LiBaPd2Ge2 (lithium barium palladium germanide) (P-3m1) by DFT-r2SCAN => cell volume V 124.3 Å³, number of formula units Z 1
La2Ru6Si3Ge (P-6m2) by PET-OMAD-S (machine-learned potential) => conventional cell volume 198.6 Å³, number of atoms in the cell 12, volume per atom 16.55 Å³
CoGeF6 (R-3) by r2SCAN+U => volume of the unit cell (hexagonal axes, Z = 3) 285.1 Å³, volume per atom 11.88 Å³
AgBr3I3Sr (P1) by SOGGA => unit cell volume (Z = 1) 312.8 Å³
LaZrAu2Ge2 (P-3m1) by SevenNet-0 (machine-learned potential) => unit cell volume 129.7 Å³, number of atoms in the cell 6
Cd3HgZn2Se6 (P3m1) by PET-OMat-S (machine-learned potential) => volume of the unit cell 334.8 Å³, number of formula units Z 1
Hf-Zn-Al compound Hf2ZnAl5 (Pbam) by DFT-r2SCAN => unit-cell volume 264.3 Å³, number of formula units Z 2
HgZn4Se4Te (Imm2) by Stillinger-Weber (force field) => cell volume V 499.2 Å³, number of atoms in the cell 20, volume per atom 24.96 Å³
CGe5Si6 (Cm) by SevenNet-0 (machine-learned potential) => volume of the unit cell 467.5 Å³, number of formula units Z 2
D022 Pd3V by MACE-MPA-0 (machine-learned potential) (remark: not the ground state) => volume of the conventional unit cell (8 atoms) 118.6 Å³
Bi2ScLuO6 (bismuth scandium lutetium oxide) (P3m1) by SevenNet-l3i5 (machine-learned potential) => volume of the unit cell (10 atoms) 139.2 Å³
Ge4Si3Sn (P-43m) by r2SCAN+rVV10 => cell volume V 183.3 Å³, number of formula units Z 1
Al3As4Ga2Sb (R3m) by PET-OMat-S+D3(BJ) (machine-learned potential) => unit cell volume (hexagonal axes) 721.9 Å³, number of formula units Z 3, volume per atom 24.06 Å³
TiTaAlC (titanium tantalum aluminum carbide) (P6_3mc) by DFT-r2SCAN => unit cell volume 112.1 Å³, number of formula units Z 2
Hf4SSe3 (C2) by DFT-HSE06 => unit cell volume 299.0 Å³, number of formula units Z 2, volume per atom 18.69 Å³
TaVC (P3m1) by PET-OMat-S (machine-learned potential) => conventional cell volume (Z = 1) 37.40 Å³